{"formula": "orthorhombic ordered SiZr₀.₅Ti₀.₅O₄", "sg": "Cmm2", "xc": "hybrid DFT (HSE06)", "unit cell volume (24 atoms) [Å³]": 229.5, "volume per atom [Å³]": 9.563}